DFT results

Calculations on O replacing N in AcZn2PN4 in I-42m (1 of 16 replaced) with GGA-PBEsol yield a substitution energy of -1.24 eV. Calculations on BiNi2AlO6 in P2_1 with r2SCAN+U+rVV10 yield a density of 6.76 g/cm³ and an energy above competing phases of 52 meV/atom.